PBE run on D024 HfPd3 finished: conventional cell volume (16 atoms) = 258.9 Å³, volume per atom = 16.18 Å³
r²SCAN run on LaCeCuS4 (P2_1/m) finished: conventional cell volume (14 atoms) = 303.4 Å³, volume per atom = 21.67 Å³
PBEsol run on Mg6SiSn2 (Immm) finished: conventional cell volume = 431.9 Å³, number of atoms in the cell = 18
PBEsol run on Zn2SnSiSbAs3 (P1) finished: conventional cell volume (8 atoms) = 195.8 Å³